orthorhombic V<sub>3</sub>B<sub>4</sub>(001) on top of rhombohedral CaPdF<sub>6</sub>(01-12)
functional: r2SCAN+rVV10
shortest interatomic distance across the interface: 1.84 Å
dipole potential step across the interface: -2.46 eV